Simulation summary

formula & space group & method & E_ST (electron) [eV] & self-trapped electron level depth [eV] & Th-centered electron polaron level depth [eV] \\
\hline
KTh2(PO4)3 & R-3c & DFT-r2SCAN & 1.11 & 2.47 & 2.47 \\